{"formula": "MnPt5Sn", "sg": "P4/mmm, no. 123", "xc": "r²SCAN", "energy above the convex hull [meV per atom]": 34, "energy of cohesion [eV atom⁻¹]": 5.44, "electronic DOS g(E_F) [per eV per atom]": 0.51, "bare electronic specific heat coefficient γ [mJ/(mol K²)]": 8.47, "theoretical density [g/cm^3]": 16.19, "formation energy E_f calculated with spin–orbit coupling (SOC) [eV atom⁻¹]": -0.426}
{"formula": "SrCuMnSe3", "sg": "Cmcm, no. 63", "xc": "r²SCAN", "energy above the convex hull [meV per atom]": 63, "energy of cohesion [eV atom⁻¹]": 3.87, "electronic DOS g(E_F) [per eV per atom]": 0.45, "bare electronic specific heat coefficient γ [mJ/(mol K²)]": 6.42, "theoretical density [g/cm^3]": 5.61}
{"formula": "CoV2S6", "sg": "C2/m, no. 12", "xc": "r2SCAN+rVV10", "energy above the convex hull [meV per atom]": 144, "energy of cohesion [eV atom⁻¹]": 4.43, "electronic DOS g(E_F) [per eV per atom]": 0.15, "bare electronic specific heat coefficient γ [mJ/(mol K²)]": 3.15, "theoretical density [g/cm^3]": 3.80}
{"formula": "Y2Pd4Ga3Al", "sg": "P-4m2, no. 115", "xc": "r²SCAN", "energy above the convex hull [meV per atom]": 39, "energy of cohesion [eV atom⁻¹]": 4.53, "electronic DOS g(E_F) [per eV per atom]": 0.59, "bare electronic specific heat coefficient γ [mJ/(mol K²)]": 13.9, "theoretical density [g/cm^3]": 7.65}
{"formula": "Ag3S2", "sg": "Fdd2, no. 43", "xc": "r²SCAN", "energy above the convex hull [meV per atom]": 69, "energy of cohesion [eV atom⁻¹]": 2.95, "electronic DOS g(E_F) [per eV per atom]": 0.47, "bare electronic specific heat coefficient γ [mJ/(mol K²)]": 5.60, "theoretical density [g/cm^3]": 6.36}
{"formula": "Y4AlS3", "sg": "Cmmm, no. 65", "xc": "r²SCAN", "energy above the convex hull [meV per atom]": 72, "energy of cohesion [eV atom⁻¹]": 5.37, "electronic DOS g(E_F) [per eV per atom]": 0.37, "bare electronic specific heat coefficient γ [mJ/(mol K²)]": 6.96, "theoretical density [g/cm^3]": 4.38}
{"formula": "HfPdAg", "sg": "I4mm, no. 107", "xc": "r²SCAN", "energy above the convex hull [meV per atom]": 15, "energy of cohesion [eV atom⁻¹]": 4.92, "electronic DOS g(E_F) [per eV per atom]": 0.35, "bare electronic specific heat coefficient γ [mJ/(mol K²)]": 2.46, "theoretical density [g/cm^3]": 12.38, "formation energy E_f calculated with spin–orbit coupling (SOC) [eV atom⁻¹]": -0.480}
{"formula": "Ba5Pt", "sg": "Pmma, no. 51", "xc": "r²SCAN", "energy above the convex hull [meV per atom]": 75, "energy of cohesion [eV atom⁻¹]": 2.96, "electronic DOS g(E_F) [per eV per atom]": 0.91, "bare electronic specific heat coefficient γ [mJ/(mol K²)]": 12.84, "theoretical density [g/cm^3]": 4.72, "formation energy E_f calculated with spin–orbit coupling (SOC) [eV atom⁻¹]": -0.292}
{"formula": "Mn6Co5Rh", "sg": "Immm, no. 71", "xc": "r²SCAN", "energy above the convex hull [meV per atom]": 76, "energy of cohesion [eV atom⁻¹]": 4.19, "electronic DOS g(E_F) [per eV per atom]": 0.77, "bare electronic specific heat coefficient γ [mJ/(mol K²)]": 21.7, "theoretical density [g/cm^3]": 8.45}
{"formula": "MnCoAl2", "sg": "I4/mmm, no. 139", "xc": "r²SCAN", "energy above the convex hull [meV per atom]": 80, "energy of cohesion [eV atom⁻¹]": 4.14, "electronic DOS g(E_F) [per eV per atom]": 0.40, "bare electronic specific heat coefficient γ [mJ/(mol K²)]": 3.76, "theoretical density [g/cm^3]": 5.56}
{"formula": "Y3AgCd3Ga2", "sg": "P-62m, no. 189", "xc": "r²SCAN", "energy above the convex hull [meV per atom]": 0.0, "energy of cohesion [eV atom⁻¹]": 3.24, "electronic DOS g(E_F) [per eV per atom]": 0.37, "bare electronic specific heat coefficient γ [mJ/(mol K²)]": 7.83, "theoretical density [g/cm^3]": 7.04}
{"formula": "Zr5In2C3", "sg": "R-3m, no. 166", "xc": "r²SCAN", "energy above the convex hull [meV per atom]": 0.0, "energy of cohesion [eV atom⁻¹]": 6.49, "electronic DOS g(E_F) [per eV per atom]": 0.24, "bare electronic specific heat coefficient γ [mJ/(mol K²)]": 5.8, "theoretical density [g/cm^3]": 6.91}
{"formula": "Ti4As3", "sg": "I-43d", "xc": "r²SCAN", "energy above the convex hull [meV per atom]": 39, "energy of cohesion [eV atom⁻¹]": 4.90, "electronic DOS g(E_F) [per eV per atom]": 0.84, "bare electronic specific heat coefficient γ [mJ/(mol K²)]": 13.79, "theoretical density [g/cm^3]": 6.15}
{"formula": "Sr6MgAu2", "sg": "Immm, no. 71", "xc": "r²SCAN", "energy above the convex hull [meV per atom]": 25, "energy of cohesion [eV atom⁻¹]": 2.54, "electronic DOS g(E_F) [per eV per atom]": 0.77, "bare electronic specific heat coefficient γ [mJ/(mol K²)]": 16.38, "theoretical density [g/cm^3]": 4.53, "formation energy E_f calculated with spin–orbit coupling (SOC) [eV atom⁻¹]": -0.397}
{"formula": "RhPd6Zn5", "sg": "Cmmm", "xc": "r²SCAN", "energy above the convex hull [meV per atom]": 63, "energy of cohesion [eV atom⁻¹]": 3.58, "electronic DOS g(E_F) [per eV per atom]": 0.42, "bare electronic specific heat coefficient γ [mJ/(mol K²)]": 12.0, "theoretical density [g/cm^3]": 10.49}
{"formula": "Zr4MnNi", "sg": "I422, no. 97", "xc": "r²SCAN", "energy above the convex hull [meV per atom]": 52, "energy of cohesion [eV atom⁻¹]": 5.25, "electronic DOS g(E_F) [per eV per atom]": 1.20, "bare electronic specific heat coefficient γ [mJ/(mol K²)]": 16.98, "theoretical density [g/cm^3]": 6.90}
{"formula": "Ba3CaRh2O9", "sg": "C2/c, no. 15", "xc": "r²SCAN", "energy above the convex hull [meV per atom]": 0.0, "energy of cohesion [eV atom⁻¹]": 5.12, "electronic DOS g(E_F) [per eV per atom]": 0.32, "bare electronic specific heat coefficient γ [mJ/(mol K²)]": 11.4, "theoretical density [g/cm^3]": 6.06}
{"formula": "Ag2ZnGa8", "sg": "C2/m, no. 12", "xc": "r²SCAN", "energy above the convex hull [meV per atom]": 102, "energy of cohesion [eV atom⁻¹]": 2.63, "electronic DOS g(E_F) [per eV per atom]": 0.30, "bare electronic specific heat coefficient γ [mJ/(mol K²)]": 7.8, "theoretical density [g/cm^3]": 6.75}
{"formula": "Sc10As3P3", "sg": "P-62m, no. 189", "xc": "r²SCAN", "energy above the convex hull [meV per atom]": 22, "energy of cohesion [eV atom⁻¹]": 4.96, "electronic DOS g(E_F) [per eV per atom]": 0.67, "bare electronic specific heat coefficient γ [mJ/(mol K²)]": 25.1, "theoretical density [g/cm^3]": 4.26}
{"formula": "YbRuRhGe2", "sg": "I-4m2, no. 119", "xc": "r²SCAN", "energy above the convex hull [meV per atom]": 0.0, "energy of cohesion [eV atom⁻¹]": 5.09, "electronic DOS g(E_F) [per eV per atom]": 0.81, "bare electronic specific heat coefficient γ [mJ/(mol K²)]": 9.55, "theoretical density [g/cm^3]": 9.86, "formation energy E_f calculated with spin–orbit coupling (SOC) [eV atom⁻¹]": -0.791}
{"formula": "TaWSe4", "sg": "P-6m2, no. 187", "xc": "r2SCAN+rVV10", "energy above the convex hull [meV per atom]": 15, "energy of cohesion [eV atom⁻¹]": 5.35, "electronic DOS g(E_F) [per eV per atom]": 0.25, "bare electronic specific heat coefficient γ [mJ/(mol K²)]": 3.54, "theoretical density [g/cm^3]": 8.77, "formation energy E_f calculated with spin–orbit coupling (SOC) [eV atom⁻¹]": -0.748, "observed": "W0.50Ta0.50Se2 (alloy, CdCl2 type, R-3m): density = 8.999 g/cm³ (powder, X-ray density)"}
{"formula": "ScTiCu4GaAl", "sg": "P4/mmm, no. 123", "xc": "r²SCAN", "energy above the convex hull [meV per atom]": 7, "energy of cohesion [eV atom⁻¹]": 4.21, "electronic DOS g(E_F) [per eV per atom]": 0.25, "bare electronic specific heat coefficient γ [mJ/(mol K²)]": 4.72, "theoretical density [g/cm^3]": 6.63}
{"formula": "MnRhZn4", "sg": "Immm, no. 71", "xc": "r²SCAN", "energy above the convex hull [meV per atom]": 11, "energy of cohesion [eV atom⁻¹]": 2.71, "electronic DOS g(E_F) [per eV per atom]": 0.22, "bare electronic specific heat coefficient γ [mJ/(mol K²)]": 3.06, "theoretical density [g/cm^3]": 8.45}
{"formula": "La2Rh4BiAs3", "sg": "P-4m2, no. 115", "xc": "r²SCAN", "energy above the convex hull [meV per atom]": 100, "energy of cohesion [eV atom⁻¹]": 4.94, "electronic DOS g(E_F) [per eV per atom]": 0.63, "bare electronic specific heat coefficient γ [mJ/(mol K²)]": 14.9, "theoretical density [g/cm^3]": 9.45, "formation energy E_f calculated with spin–orbit coupling (SOC) [eV atom⁻¹]": -0.876}